DFT results

cubic MnBi2S4 (Fd-3m, #227) / r2SCAN+SOC / orbital moments (spins along a, Mn): 0.004 μB
VMoPt4 (Pmmm) / r2SCAN+SOC / orbital moments (spins along c, V): 0.068 μB / orbital moments (spins along a, V): -0.006 μB